| Compound | Space group | Method | Result |
|---|---|---|---|
| ZnAgPS₄ | Pna2₁ | r2SCAN | barrier height for polarisation switching, upper bound 285 meV/atom; upper bound on the polar well depth 285 meV/atom; upper limit of the intrinsic coercive field 57.6 MV/cm; energy of the nonpolar reference structure relative to the polar phase 285 meV/atom |
| YCrWO6 | Pna21 | r2SCAN+U | barrier height for polarisation switching, upper bound 140 meV/atom; upper bound on the polar well depth 140 meV/atom; energy of the nonpolar reference structure relative to the polar phase 140 meV/atom |